Calculated properties

r²SCAN predicts that ZrNi$_{2}$Ga$_{4}$ in Pnma, No. 62 has a plasma frequency of 3.64 eV, a rms Fermi velocity of 4.25 ×10⁵ m/s, a resistivity times mean free path of 17.2 ×10⁻¹⁶ Ω m², a lowest plasma frequency of 1.41 eV, a highest plasma frequency of 5.30 eV and a resistivity times mean free path along best axis of 8.47 ×10⁻¹⁶ Ω m². r²SCAN gives MgMnP in Pnma, No. 62 a plasma frequency of 2.31 eV, a rms Fermi velocity of 3.10 ×10⁵ m/s, a resistivity times mean free path of 30.7 ×10⁻¹⁶ Ω m², a lowest plasma frequency of 1.77 eV, a highest plasma frequency of 2.77 eV and a resistivity times mean free path along best axis of 23.9 ×10⁻¹⁶ Ω m². r²SCAN gives Y$_{2}$Zr$_{2}$GaSb in I4mm, No. 107 a plasma frequency of 2.86 eV, a rms Fermi velocity of 3.03 ×10⁵ m/s, a resistivity times mean free path of 20.2 ×10⁻¹⁶ Ω m², a lowest plasma frequency of 2.33 eV, a highest plasma frequency of 3.09 eV and a resistivity times mean free path along best axis of 17.4 ×10⁻¹⁶ Ω m². r²SCAN gives Ca$_{4}$PtAg$_{2}$ in R$\bar{3}$m, No. 166 a plasma frequency of 3.50 eV, a rms Fermi velocity of 5.07 ×10⁵ m/s, a resistivity times mean free path of 22.0 ×10⁻¹⁶ Ω m², a lowest plasma frequency of 3.29 eV, a highest plasma frequency of 3.60 eV and a resistivity times mean free path along best axis of 20.6 ×10⁻¹⁶ Ω m². r²SCAN predicts that YZr$_{2}$In in P4/mmm, No. 123 has a plasma frequency of 2.84 eV, a rms Fermi velocity of 2.92 ×10⁵ m/s, a resistivity times mean free path of 20.2 ×10⁻¹⁶ Ω m², a lowest plasma frequency of 2.71 eV, a highest plasma frequency of 3.08 eV and a resistivity times mean free path along best axis of 18.8 ×10⁻¹⁶ Ω m². r²SCAN gives Ca$_{3}$Pt$_{2}$Zn$_{4}$ in C2/m, No. 12 a plasma frequency of 4.20 eV, a rms Fermi velocity of 5.54 ×10⁵ m/s, a resistivity times mean free path of 17.0 ×10⁻¹⁶ Ω m², a lowest plasma frequency of 3.37 eV, a highest plasma frequency of 4.95 eV and a resistivity times mean free path along best axis of 12.9 ×10⁻¹⁶ Ω m². r²SCAN gives CaMgPd$_{2}$ in P4/mmm, No. 123 a plasma frequency of 5.90 eV, a rms Fermi velocity of 7.91 ×10⁵ m/s, a resistivity times mean free path of 12.0 ×10⁻¹⁶ Ω m², a lowest plasma frequency of 5.53 eV, a highest plasma frequency of 6.07 eV and a resistivity times mean free path along best axis of 10.9 ×10⁻¹⁶ Ω m². r²SCAN predicts that Sc$_{5}$Cu$_{2}$ in C2/c, No. 15 has a plasma frequency of 1.44 eV, a rms Fermi velocity of 1.49 ×10⁵ m/s, a resistivity times mean free path of 38.2 ×10⁻¹⁶ Ω m², a lowest plasma frequency of 1.00 eV, a highest plasma frequency of 1.90 eV and a resistivity times mean free path along best axis of 22.8 ×10⁻¹⁶ Ω m². r²SCAN gives SrNiRh in Imma, No. 74 a plasma frequency of 3.06 eV, a rms Fermi velocity of 3.28 ×10⁵ m/s, a resistivity times mean free path of 19.2 ×10⁻¹⁶ Ω m², a lowest plasma frequency of 2.36 eV, a highest plasma frequency of 3.91 eV and a resistivity times mean free path along best axis of 13.7 ×10⁻¹⁶ Ω m². r2SCAN+rVV10 gives Pt$_{2}$Te$_{4}$Cl in R$\bar{3}$m, No. 166 a plasma frequency of 3.18 eV, a rms Fermi velocity of 6.29 ×10⁵ m/s, a resistivity times mean free path of 31.8 ×10⁻¹⁶ Ω m², a lowest plasma frequency of 2.35 eV, a highest plasma frequency of 3.52 eV and a resistivity times mean free path along best axis of 26.2 ×10⁻¹⁶ Ω m². r²SCAN predicts that Ca$_{6}$PN$_{2}$ in C2/m, No. 12 has a plasma frequency of 0.20 eV, a rms Fermi velocity of 1.23 ×10⁵ m/s, a lowest plasma frequency of 0.17 eV, a highest plasma frequency of 0.24 eV and a spin polarisation of current of -33 %. r²SCAN predicts that Sc6FeSn2 in P-62m has a plasma frequency of 1.73 eV, a rms Fermi velocity of 3.19 ×10⁵ m/s, a resistivity times mean free path of 56.1 ×10⁻¹⁶ Ω m², a lowest plasma frequency of 0.90 eV, a highest plasma frequency of 2.72 eV and a resistivity times mean free path along best axis of 24.2 ×10⁻¹⁶ Ω m². r²SCAN gives TiPt2Al2 in Pmmn a plasma frequency of 3.65 eV, a rms Fermi velocity of 4.25 ×10⁵ m/s, a resistivity times mean free path of 16.7 ×10⁻¹⁶ Ω m², a lowest plasma frequency of 1.80 eV, a highest plasma frequency of 4.42 eV and a resistivity times mean free path along best axis of 11.7 ×10⁻¹⁶ Ω m². r²SCAN gives Cu$_{4}$Au in C2/m, No. 12 a plasma frequency of 7.56 eV, a rms Fermi velocity of 10.3 ×10⁵ m/s, a resistivity times mean free path of 9.15 ×10⁻¹⁶ Ω m², a lowest plasma frequency of 6.82 eV, a highest plasma frequency of 8.07 eV and a resistivity times mean free path along best axis of 8.21 ×10⁻¹⁶ Ω m². r2SCAN+U gives Ba2NiReO6 in Fm-3m a plasma frequency of 1.21 eV, a rms Fermi velocity of 1.32 ×10⁵ m/s, a resistivity times mean free path of 52.5 ×10⁻¹⁶ Ω m² and a spin polarisation of current of 100 %. r²SCAN predicts that Ce$_{2}$N$_{2}$H in P$\bar{3}$m1, No. 164 has a plasma frequency of 0.59 eV, a rms Fermi velocity of 0.45 ×10⁵ m/s, a resistivity times mean free path of 74.9 ×10⁻¹⁶ Ω m², a lowest plasma frequency of 0.43 eV, a highest plasma frequency of 0.65 eV and a resistivity times mean free path along best axis of 65.3 ×10⁻¹⁶ Ω m².